Q: What does r²SCAN give for Cr2Rh8Pt (C2/m)?
A: The field gradient Vzz (Cr) is -0.73 ×10²¹ V/m², the field gradient's asymmetry (Cr) is 0.83, the quadrupole coupling size (Cr) is 2.65 MHz and the highest NQR line (Cr) is 1.47 MHz.

Q: What does r²SCAN+rVV10 shifted to the HSE06 gap give for C13H15ClN2O (P21)?
A: The refractive index at long wavelengths is 1.82, the electronic permittivity is 3.32, the refractive index at 589 nm is 1.89, the birefringence at long wavelengths is 0.405, the birefringence at 589 nm is 0.485 and the Abbe number is 14.

Task: estimate the r²SCAN result for triclinic Ca2 Cr1 N3 (P-1, #2).
Answer: hole mass (at 45° from the normal to the ab plane) 1.9 m_e, hole mass (at 24° from the normal to the bc plane) 4.0 m_e and hole mass (at 23° from c) 4.1 m_e

Task: estimate the r²SCAN result for orthorhombic Al1 Sc3 Si2 (Cmcm, #63).
Answer: formation energy -0.73 eV/atom

Task: estimate the r²SCAN+rVV10 result for LaIn2SnTe4 (P2/m).
Answer: absorption of a small sphere in water (400 to 700 nm) 10 μm²/μm³ and absorption of a small sphere in water (700 to 1350 nm) 3.4 μm²/μm³

Q: What does r²SCAN give for orthorhombic Ag1 Au1 (Pmmn, #59)?
A: The mean Bader basin volume (Ag) is 16.2 Å³ and the mean Bader basin volume (Au) is 18.7 Å³.

Task: estimate the r²SCAN result for hexagonal As3 Hf3 Ti2 (P6_3/mcm, #193).
Answer: unscreened plasma energy of free electrons 2.54 eV, least unscreened plasma energy over polarisations 2.22 eV, lowest plasmon 19.88 eV, sunlight absorbed by an opaque piece 44 %, daylight through a 10 nm film 23 % and width of hyperbolic range 0.00 eV

Q: What does r²SCAN+rVV10 give for monoclinic Cr1 P2 Rb1 S2 Se5 (C2, #5)?
A: The magnetic moment is 0.00 μB/atom.